Calculated properties

According to r²SCANh, NaSrP (P-62m) has a net magnetic moment μ of 0.00 μ_B/atom.
At the r²SCAN level, As1 Cu1 Pt1 S3 (P21) shows a net magnetic moment μ of 0.00 μ_B/atom.
According to PBE, ZrCd2Pb (P4/mmm) has a net magnetic moment μ of 0.00 μ_B/atom.
According to r²SCAN+rVV10, Br1 I4 Rb5 (I4/m) has a net magnetic moment μ of 0.00 μ_B/atom.
At the r²SCAN level, Al1 In1 Pt2 Sc1 (P42/mnm) shows a net magnetic moment μ of 0.00 μ_B/atom.
At the r²SCAN level, SnClF (tin(II) chloride fluoride) (Pnma) shows a net magnetic moment μ of 0.00 μ_B/atom.
At the r²SCAN level, As1 Ca1 F1 Rh1 (P4/nmm) shows a net magnetic moment μ of 0.00 μ_B/atom.
At the HSE06+D3 level, SnS (tin monosulfide) (C2/m) shows a net magnetic moment μ of 0.00 μ_B/atom.
At the PBEsol level, Rh1 Sb1 Zn1 (Pnma) shows a net magnetic moment μ of 0.00 μ_B/atom.
At the r²SCAN+rVV10 level, O7 Ta2 Ti1 (I-4m2) shows a net magnetic moment μ of 0.00 μ_B/atom.
At the r²SCAN+rVV10 level, Ba2 Cl1 H1 Sb2 (Pm) shows a net magnetic moment μ of 0.00 μ_B/atom.
At the rSCAN level, CoTi3 (P4/mmm) shows a net magnetic moment μ of 0.18 μ_B/atom.
At the r²SCAN+rVV10 level, Au1 F4 Tl1 (I4/mcm) shows a net magnetic moment μ of 0.00 μ_B/atom.
According to r²SCAN+D4, Cl8 H1 P1 (Cm) has a net magnetic moment μ of 0.00 μ_B/atom.
According to r²SCAN, SrPt3Sb (P4mm) has a net magnetic moment μ of 0.00 μ_B/atom.
According to r²SCAN, Li1 Mo1 N2 (R-3m) has a net magnetic moment μ of 0.00 μ_B/atom.